DFT results

formula; space group; theory; remark; result
Zn₂(SO₄)S; P2₁; DFT-r2SCAN; -; "conventional cell volume 228.6 Å³; number of formula units Z 2; volume per atom 14.29 Å³"
Y2Ta2GeSi; P4mm; DFT (LDA); -; "conventional cell volume 119.3 Å³; number of atoms in the cell 6"
C₄Cl₆; C2/m; r2SCAN+D3(BJ); doubtful; "conventional cell volume 509.8 Å³; number of formula units Z 2; volume per atom 25.49 Å³"
FeGeTe₃; Pm; r2SCAN+rVV10; -; "conventional cell volume 1086 Å³; number of atoms in the cell 40"
zirconium titanium nitride ZrTiN₂; P4/mmm; DFT-PBEsol; -; "conventional cell volume 42.83 Å³; number of formula units Z 1; volume per atom 10.71 Å³"
In4NAs3; Cm; r2SCAN+D4; -; "conventional cell volume 391.4 Å³; number of formula units Z 2"
lithium cobalt chromium oxide Li₄Co₃CrO₈; P3̄m1; r2SCAN+U; -; conventional cell volume (16 atoms) 131.5 Å³
lanthanum telluride La₂Te₃; Pnma; r2SCAN+rVV10; -; conventional cell volume (Z = 4) 683.4 Å³